Simulation summary

With r2SCAN+rVV10, we obtain for BiK$_{3}$ in P6$_{3}$/m a unit cell volume (8 atoms) of 416.6 Å³.

Calculations on BaYZn2Ge2 in P-3m1 with r2SCAN yield a unit cell volume of 141.7 Å³, a number of atoms in the cell of 6 and a volume per atom of 23.62 Å³.

With EAM (force field), we obtain for Cu$_{4}$PtPd$_{3}$ in Im$\bar{3}$m a unit cell volume of 212.1 Å³ and a number of formula units Z of 2.

Calculations on Sb$_{2}$BiPTe$_{2}$Se$_{4}$ in Cm with PET-MAD-S 1.6+D3(BJ) (machine-learned potential) yield a unit cell volume of 575.0 Å³, a number of formula units Z of 2 and a volume per atom of 28.75 Å³.

With LAK, we obtain for SnGe in P6$_{3}$/mmc a unit cell volume of 104.4 Å³ and a number of formula units Z of 2.

Calculations on In6AlP4As3 in R3m with PBEsol yield a unit cell volume (hexagonal axes) of 1083 Å³ and a number of atoms in the cell of 42.

With r2SCAN+D4, we obtain for In$_{2}$O$_{3}$ in P$\bar{3}$m1 a unit cell volume of 61.22 Å³ and a number of atoms in the cell of 5.

Calculations on TiEuN$_{2}$ in Pmmn with r2SCAN yield a unit cell volume of 110.5 Å³, a number of atoms in the cell of 8 and a volume per atom of 13.81 Å³.